Sn4AsSe3 (Pm-3m, #221) by r2SCAN -> formation energy per atom -0.29 eV/atom